Computed values

HSE06 gives monoclinic Al5Rh2Ti in No. 8 a unit-cell volume (Z = 2) of 236.9 Å³ and a volume per atom of 14.81 Å³.

r2SCAN+rVV10 predicts that face-centered cubic Pd has a unit-cell volume of 59.25 Å³ and a number of atoms in the cell of 4.

PET-OMat-S (machine-learned potential) predicts that trigonal AgOsTaO6 in No. 149 has a unit-cell volume of 119.1 Å³ and a number of atoms in the cell of 9.

r2SCAN gives cubic Mg3Si6As8 in No. 212 a unit-cell volume of 1584 Å³ and a number of atoms in the cell of 68.

PBEsol predicts that zinc-blende AlP in F-43m has a unit-cell volume (8 atoms) of 163.8 Å³.

r2SCAN predicts that In4SiGeS10 in P1 has a unit-cell volume of 448.3 Å³ and a number of formula units Z of 1.

r2SCAN gives trigonal Pt2Co4Ba in No. 147 a unit-cell volume of 1212 Å³, a number of atoms in the cell of 70 and a volume per atom of 17.31 Å³.

PBEsol gives rhombohedral TiPbZnMgO6 in No. 146 a unit-cell volume (hexagonal axes, 30 atoms) of 336.0 Å³.

AM05 gives hexagonal Pd3Zn2Sr in No. 191 a unit-cell volume (6 atoms) of 106.6 Å³.

r2SCAN predicts that orthorhombic Pd2InAu in No. 25 has a unit-cell volume of 67.78 Å³ and a number of atoms in the cell of 4.

HSE06+D3(BJ) predicts that triclinic C4H6Cl10Si4 in No. 2 has a unit-cell volume of 444.2 Å³ and a number of formula units Z of 1.

r2SCAN gives rhombohedral Co2Ni3MgO8 in No. 166 a unit-cell volume (hexagonal axes, 42 atoms) of 406.6 Å³.

r2SCAN gives tetragonal NbTa2Si2 in No. 127 a unit-cell volume of 157.2 Å³, a number of formula units Z of 2 and a volume per atom of 15.72 Å³.

r2SCAN gives cubic AlN in No. 216 a unit-cell volume (8 atoms) of 83.29 Å³.

r2SCAN+rVV10 gives FeRuF6 in R-3 a unit-cell volume (hexagonal axes, 24 atoms) of 287.5 Å³ and a volume per atom of 11.98 Å³.

HSEsol predicts that orthorhombic NiMo in No. 51 has a unit-cell volume (Z = 2) of 49.73 Å³.

r2SCAN predicts that monoclinic AgMg3Ba in No. 11 has a unit-cell volume (Z = 2) of 277.3 Å³.

PET-OMat-S (machine-learned potential) predicts that tetragonal Ga2Ir4WMo in No. 123 has a unit-cell volume of 117.4 Å³ and a number of formula units Z of 1.

PBEsol gives trigonal GaSc2N3 in No. 164 a unit-cell volume of 63.57 Å³ and a number of formula units Z of 1.

r2SCAN+rVV10 predicts that trigonal FeBaTeO6 in No. 149 has a unit-cell volume (Z = 1) of 132.1 Å³.

LDA predicts that trigonal Al2PAs in No. 156 has a unit-cell volume of 254.2 Å³ and a number of formula units Z of 3.

PBE predicts that tetragonal PdS in No. 131 has a unit-cell volume (Z = 2) of 77.03 Å³.

PBEsol gives rhombohedral FeBiO3 in No. 167 (remark: doubtful) a unit-cell volume (hexagonal axes, Z = 6) of 335.6 Å³.

BEEF-vdW predicts that hexagonal ZnCdSSe in No. 186 has a unit-cell volume of 202.5 Å³ and a number of formula units Z of 2.

HSE06 predicts that infinite-layer CuSrO2 in No. 123 has a unit-cell volume (Z = 1) of 52.77 Å³.

BEEF-vdW predicts that 3R-MoS2 in R3m has a unit-cell volume (hexagonal axes) of 175.2 Å³ and a number of atoms in the cell of 9.

B3PW91 gives tetragonal HfMgK2Te4 in No. 121 a unit-cell volume of 573.6 Å³ and a number of atoms in the cell of 16.

revPBE0 predicts that rhombohedral In6Si5 in No. 167 has a unit-cell volume (hexagonal axes) of 1589 Å³, a number of atoms in the cell of 66 and a volume per atom of 24.08 Å³.

HSE06 predicts that N-Nb2O5 in No. 12 has a unit-cell volume (Z = 16) of 1567 Å³.

PBE+U gives rhombohedral Ir2FeSr7O12 in No. 155 a unit-cell volume (hexagonal axes) of 963.6 Å³ and a number of atoms in the cell of 66.

PET-MAD-S 1.6 (machine-learned potential) gives monoclinic In3ScN4 in No. 8 a unit-cell volume of 245.3 Å³, a number of formula units Z of 2 and a volume per atom of 15.33 Å³.

TM predicts that LaGeNbO6 in P-31c has a unit-cell volume of 238.5 Å³ and a number of atoms in the cell of 18.